| Formula | Space group | System | Theory | Remark | Result |
|---|---|---|---|---|---|
| trigonal Ba3Cu2Mg2Sb4 | P-3m1 | p-type transport | r²SCAN + SOC | The undoped crystal's own electrons and holes change the coefficient by 10 μV/K or more up to 10¹⁹ per cm³ at 600 K and up to 10¹⁹ at 900 K, and the second set's often at heavier doping and lower temperature too. Those values hang on the gap, and on giving electrons and holes the same relaxation time. r2SCAN usually makes a gap too narrow. HSE06 gives these bands a gap of 0.56 eV | 900 K Seebeck coefficient when doped to 1e+18 carriers per cubic centimeter 60 uV/K; 900 K Seebeck coefficient when doped to 1e+19 carriers per cubic centimeter 114 uV/K; 900 K Seebeck coefficient when doped to 1e+20 carriers per cubic centimeter 133 uV/K |
| monoclinic Cu2SSeTeZr | C2/m | n-type carriers | r²SCAN + SOC | The undoped crystal's own electrons and holes change the coefficient by 10 μV/K or more up to 10¹⁸ per cm³ at 300 K, up to 10¹⁹ at 600 K and up to 10²⁰ at 900 K, and the second set's often at heavier doping and lower temperature too. Those values, of which some even have their sign reversed, hang on the gap, and on giving electrons and holes the same relaxation time. r2SCAN usually makes a gap too narrow. HSE06 gives these bands a gap of 0.70 eV | 900 K Seebeck coefficient when doped to 1e+18 carriers per cubic centimeter 116 uV/K; 900 K Seebeck coefficient when doped to 1e+19 carriers per cubic centimeter 49 uV/K; 900 K Seebeck coefficient when doped to 1e+20 carriers per cubic centimeter -207 uV/K; 900 K Seebeck coefficient when doped to 1e+21 carriers per cubic centimeter -79 uV/K |
| K2MoO4 | C2/m | holes | HSE06 + SOC | - | 900 K Seebeck coefficient when doped to 1e+18 carriers per cubic centimeter 798 uV/K; 900 K Seebeck coefficient when doped to 1e+19 carriers per cubic centimeter 600 uV/K; 900 K Seebeck coefficient when doped to 1e+20 carriers per cubic centimeter 402 uV/K; 900 K Seebeck coefficient when doped to 1e+21 carriers per cubic centimeter 211 uV/K |
| LaInTe2 | Amm2 | holes | r²SCAN + SOC | The undoped crystal's own electrons and holes change the coefficient by 10 μV/K or more up to 10¹⁹ per cm³ at 600 K and up to 10²⁰ at 900 K, and the second set's often at heavier doping and lower temperature too. Those values, of which some even have their sign reversed, hang on the gap, and on giving electrons and holes the same relaxation time. r2SCAN usually makes a gap too narrow. HSE06 gives these bands a gap of 0.41 eV | 900 K Seebeck coefficient when doped to 1e+18 carriers per cubic centimeter -37 uV/K; 900 K Seebeck coefficient when doped to 1e+19 carriers per cubic centimeter 59 uV/K; 900 K Seebeck coefficient when doped to 1e+20 carriers per cubic centimeter 178 uV/K; 900 K Seebeck coefficient when doped to 1e+21 carriers per cubic centimeter 89 uV/K |
| Sr2AgO2F | R-3m | electrons | r²SCAN + SOC | - | 900 K Seebeck coefficient when doped to 1e+18 carriers per cubic centimeter -620 uV/K; 900 K Seebeck coefficient when doped to 1e+19 carriers per cubic centimeter -423 uV/K; 900 K Seebeck coefficient when doped to 1e+20 carriers per cubic centimeter -233 uV/K; 900 K Seebeck coefficient when doped to 1e+21 carriers per cubic centimeter -94 uV/K |
| rhombohedral BrF6Rb | R-3m | p-type transport | HSE06 + SOC | The holes are so heavy that they may hop rather than move in bands, which the calculation assumes | 900 K Seebeck coefficient when doped to 1e+18 carriers per cubic centimeter 835 uV/K; 900 K Seebeck coefficient when doped to 1e+19 carriers per cubic centimeter 637 uV/K; 900 K Seebeck coefficient when doped to 1e+20 carriers per cubic centimeter 438 uV/K; 900 K Seebeck coefficient when doped to 1e+21 carriers per cubic centimeter 238 uV/K |
| orthorhombic Br3Ru | Pmmn | n-type carriers | r²SCAN + SOC | The undoped crystal's own electrons and holes change the coefficient by 10 μV/K or more up to 10¹⁹ per cm³ at 300 K, up to 10²⁰ at 600 K and up to 10²¹ at 900 K, and the second set's often at heavier doping and lower temperature too. Those values hang on the gap, and on giving electrons and holes the same relaxation time. r2SCAN usually makes a gap too narrow. HSE06 gives these bands a gap of 1.11 eV | 900 K Seebeck coefficient when doped to 1e+18 carriers per cubic centimeter -93 uV/K; 900 K Seebeck coefficient when doped to 1e+19 carriers per cubic centimeter -94 uV/K; 900 K Seebeck coefficient when doped to 1e+20 carriers per cubic centimeter -101 uV/K; 900 K Seebeck coefficient when doped to 1e+21 carriers per cubic centimeter -111 uV/K |
| orthorhombic MgP2Si | Pna21 | n-type carriers | HSE06 + SOC | - | 900 K Seebeck coefficient when doped to 1e+18 carriers per cubic centimeter -733 uV/K; 900 K Seebeck coefficient when doped to 1e+19 carriers per cubic centimeter -535 uV/K; 900 K Seebeck coefficient when doped to 1e+20 carriers per cubic centimeter -338 uV/K; 900 K Seebeck coefficient when doped to 1e+21 carriers per cubic centimeter -146 uV/K |